Simulation summary

1. AuPd2Sn (Ama2): DFT (PBE) cell volume 280.5 Å³, number of formula units Z 4
2. WMoNi2 (P4/mmm): rMS-RPBEl cell volume (4 atoms) 52.02 Å³, volume per atom 13.01 Å³
3. orthorhombic LiInSe2: r²SCAN+rVV10 cell volume 414.7 Å³, number of atoms in the cell 16
4. TmCuSe2 (P3m1): r²SCANh cell volume 89.88 Å³, number of atoms in the cell 4